DFT results

Crystal	Space group	Case	measured	Method	Remark	Result
monoclinic Na2Ga2GeO6	C2/m	sodium vacancy	-	r²SCAN with HSE06 band edges	further charges may be stable	ZPL of the conduction-band-to-defect transition (initial charge state 0) 3.88 eV; relaxation energy E_rel (electron capture, initial charge 0) 1.33 eV; average phonon energy for electron capture in charge state 0 61 meV; lower bound to the Huang-Rhys S factor for electron capture at a centre in charge state 0 21.8; classical barrier height E_b for radiationless electron capture at defect charge 0 1.23 eV; luminescence peak if a centre of charge 0 captures an electron radiatively 2.56 eV
cubic In	Fm-3m	-	-	r²SCAN	-	In-5s N(E_F) per eV per In atom 0.14; In-5p N(E_F) per eV per In atom 0.28
orthorhombic CsCuMgS2	Cmme	-	-	r²SCAN	-	ρ_calc 3.63 g/cc; decomposition energy (negative if stable) 6 meV per atom; cohesion energy 3.66 eV/atom
monoclinic Hg2SO4	P2/c	-	formation enthalpy = -741.99 kJ/mol (298 K)	SCAN	-	formation energy per atom -1.05 eV/atom
orthorhombic Pt2O2(SeO3)	Ibam	-	-	r²SCAN+rVV10	-	magnetic moment per atom 0.00 μB/atom
amorphous Si66Ca34 oxynitride with 26% N	-	-	-	r²SCAN+rVV10	a learned potential made the glass	average Z*(Ca) 2.39 e; average Z*(N) -2.17 e; average Z*(O) -1.86 e; average Z*(Si) 3.08 e
Ga3AlO6	P-1	(001) surface, ending in 2 O over GaAl, from the bulk band edges	-	HSE	-	surface electron affinity 4.54 eV
La2PdO4	P4/ncc	at 600 K	-	r²SCAN	-	lattice thermal conductivity κ_L 3.6 W/(m·K); phonon thermal conductivity of the isotopically pure crystal 3.7 W/(m·K); lattice thermal conductivity κ_L for 100 nm grains 2.6 W/(m·K); thermal diffusivity of the lattice 1.5 mm²/s; ρc_v 2.45 MJ/(m³ K); heat-capacity-weighted phonon–phonon linewidth in per cent of frequency 3.2
tetragonal ZrRuGa5	P4/mmm	-	-	r²SCAN	-	zirconium electric field gradient (V_zz) -4.25 ×10²¹ V/m²; zirconium electric field gradient (EFG) asymmetry parameter 0.00; magnitude of C_Q(Zr) 18.1 MHz; frequency of the uppermost Zr NQR line 5.43 MHz; ruthenium electric field gradient (V_zz) 1.29 ×10²¹ V/m²; ruthenium electric field gradient (EFG) asymmetry parameter 0.00
monoclinic Y6InTe5	C2/m	-	-	r²SCAN+rVV10	-	electronic DOS at the Fermi energy 0.42 per eV per atom
monoclinic CaLaY4	C2/m	-	-	r²SCAN	-	highest spin moment in any atom-centred sphere 0.24 μ_B
tetragonal Ga2AsP(001) [zincblende (100)] deposited on cubic ZnSe(100), lattice match 2	-	-	-	HSE	not checked against measurements	valence band lineup (Ga2AsP measured from ZnSe) 0.36 eV; conduction band lineup (Ga2AsP measured from ZnSe) -0.23 eV
orthorhombic Rb2MnSe2	Ibam	-	-	r²SCAN+rVV10	-	mean Bader basin volume V_Bader of Rb 30.0 Å3; mean Bader basin volume V_Bader of Mn 14.1 Å3; mean Bader basin volume V_Bader of Se 43.3 Å3
HfW2/AlN(000-1) Schottky contact	-	-	-	r²SCAN with HSE06 band edges	this method failed its lab check	Schottky barrier to the conduction band 1.11 eV; Schottky barrier to the valence band 4.49 eV
FeInGaF6	C2	-	-	r²SCAN+U	-	depth of the other spin channel's band edge below the valence band maximum 0.68 eV; opposite-spin CBM relative to the overall CBM 0.12 eV
tetragonal La2Ni4SbP3	P-4m2	-	-	r²SCAN	metallic, and in good metals electrons carry most of the heat	B/G ratio 2.34; speed of sound (longitudinal) 5.29 km/s; S-wave velocity V_S 2.76 km/s; v_m 3.09 km/s; T_D 361 K; minimum lattice contribution to the thermal conductivity 0.93 W/(m·K)